DFT results

Calculations on CsPuMo$_{2}$O$_{8}$ (space group P$\bar{3}$m1, no. 164) with r2SCAN+U yield a magnetic moment of 0.42 μB/atom.
Calculations on Al$_{2}$O$_{3}$ (space group R3m, no. 160) (under biaxial strain of +2.4% in the (10$\bar{1}$0) plane) with hybrid DFT (HSE06) yield a calculated smallest direct gap of 5.852 eV, an energy relative to the unstrained cell of 11.39 meV/atom and a mean in-plane stress, positive in tension of 8.333 GPa. As measured, unstrained Al2O3 (α, R-3c) has a band gap of 8.7 eV (single crystal).
Calculations on melt-quenched amorphous Si$_{24.8}$Ca$_{12.8}$O$_{62.4}$ with r2SCAN+rVV10 (remark: a learned potential made the glass) yield a harmonic heat capacity (500 K) of 0.924 J/(g K) and a harmonic heat capacity (600 K) of 0.975 J/(g K).
Calculations on CaPb$_{4}$S$_{5}$ (space group I4/m, no. 87) with DFT (r2SCAN) yield an electron effective mass of 0.27 m_e.
With DFT (r2SCAN), we obtain for LaF$_{3}$(0001) surface (space group P6$_{3}$/mmc, no. 194) (terminated by F over LaF, from the bulk band edges) a surface electron affinity of 2.14 eV.
With DFT (r2SCAN), we obtain for Dy$_{2}$HgO$_{4}$ (space group C2/m, no. 12) a formation energy of -2.93 eV/atom.
With DFT (r2SCAN), we obtain for Mg3Nb2O8 (space group Cmce) (at 600 K) a lattice thermal conductivity (a) of 5.0 W/(m K), a lattice thermal conductivity (b) of 3.6 W/(m K) and a lattice thermal conductivity (c) of 5.0 W/(m K).
Calculations on AgMn$_{3}$(CO$_{3}$)$_{4}$ (space group R32, no. 155) with hybrid DFT (HSE06) yield a calculated band gap of 0.00 eV.